Computed values

hexagonal Sr(0001) covered by body-centered cubic Li(111) | r2SCAN+rVV10 | ideal work of separation: 0.851 J m-2 | closest atomic contact across the interface: 3.31 Å | contact potential difference: 0.0981 eV
P42/mnm IrO2(110) on P213 FeSi(100) | r2SCAN+rVV10 (remark: this method failed a lab check: work of separation) | ideal work of separation: 3.01 J m-2
cubic ZnAl₂O₄(110) covered by face-centered cubic Al(110) | r2SCAN+rVV10 (remark: this method failed a lab check: work of separation) | ideal work of separation: 1.68 J m-2
rhombohedral InSe(0001) covered by cubic YZn(100), coincidence cell 2 | r2SCAN+rVV10 (remark: this method failed a lab check: work of separation) | ideal work of separation: 2.47 J m-2
4H SiC(10-10) covered by face-centered cubic Al(100) | r2SCAN+rVV10 (remark: this method failed a lab check: work of separation) | ideal work of separation: 2.91 J m-2
P63/mmc Zr(0001) on F-43m BAs(111)B, fit 2 | r2SCAN+rVV10 (remark: this method failed a lab check: work of separation) | ideal work of separation: 3.50 J m-2
tetragonal CaHI(001) covered by tetragonal Cu₂S(101) | r2SCAN+rVV10 | ideal work of separation: 0.29 J m-2 | closest atomic contact across the interface: 2.93 Å | interface dipole potential: 0.33 eV
hexagonal BaAgP(10-10) covered by hexagonal Cr₂AlC(0001) | r2SCAN+rVV10 (remark: this method failed a lab check: work of separation) | ideal work of separation: 2.31 J m-2
Bi(0001)/B-terminated CuAl2-structured W₂B(001) | r2SCAN+rVV10 | ideal work of separation: 1.06 J m-2 | min(W_sep, 2γ_metal): 0.62 J m-2 | equilibrium contact angle: 0 degrees | interfacial separation: 2.06 Å
P63/mmc Ti3AlC2(0001) on R-3 MgTiO3(01-12) | r2SCAN+rVV10 (remark: this method failed a lab check: work of separation) | ideal work of separation: 2.57 J m-2
α-B₆O(01-12) covered by tetragonal CsAuCl₃(001) | r2SCAN+rVV10 | ideal work of separation: 0.45 J m-2 | closest atomic contact across the interface: 1.89 Å | interface dipole potential: -0.84 eV
Fm-3m Pb(110) on Pm-3m KZnF3(110) | r2SCAN+rVV10 (remark: this method failed a lab check: work of separation) | ideal work of separation: 0.286 J m-2
oP₁₀-CrB₄(101) covered by orthorhombic IrGe(001) | r2SCAN+rVV10 | ideal work of separation: 2.58 J m-2 | closest atomic contact across the interface: 2.14 Å | contact potential difference: -0.597 eV
cubic LaPt₂(111) covered by hexagonal Dy(0001) | r2SCAN+rVV10 | ideal work of separation: 2.92 J m-2 | closest atomic contact across the interface: 2.71 Å | contact potential difference: -0.509 eV
monoclinic Ga₂O₃(100) covered by orthorhombic SrZrO₃(010) | r2SCAN+rVV10 | ideal work of separation: 1.96 J m-2 | closest atomic contact across the interface: 1.99 Å | interface dipole potential: -1.45 eV
P-1 Mg2V2O7(001) on Fm-3m PbSe(110) | r2SCAN+rVV10 | ideal work of separation: 0.36 J m-2 | closest atomic contact across the interface: 2.62 Å | interface dipole potential: 0.08 eV